Ag2TaSbO6 [P23] was studied in r²SCAN+rVV10, where its cell volume V (60 atoms) equals 824.4 Å³.
YIn5AlN7 [R3m] was studied in DFT (r2SCAN), where its cell volume V (hexagonal axes, 42 atoms) equals 517.8 Å³ and its volume per atom equals 12.33 Å³.
AgHoTe2 [P-421m] was studied in r²SCAN+rVV10, where its cell volume V equals 231.3 Å³ and its number of formula units Z equals 2.
Within SevenNet-l3i5 (machine-learned potential), SrAl2NbO6 [I-42m] is found to have a cell volume V of 205.8 Å³ and a number of formula units Z of 2.
MgCd4S4Se [Imm2] was studied in DFT (r2SCAN), where its cell volume V equals 509.9 Å³ and its number of formula units Z equals 2.
Within r²SCAN+U, CuZnW2O8 [P1] is found to have a cell volume V of 132.6 Å³, a number of atoms in the cell of 12 and a volume per atom of 11.05 Å³.
ScSb2 [P4/nmm] was studied in MACE-MPA-0 (machine-learned potential), where its cell volume V equals 151.1 Å³ and its number of formula units Z equals 2.
TiCuAl [I4mm] was studied in RPBE, where its cell volume V (6 atoms) equals 90.03 Å³.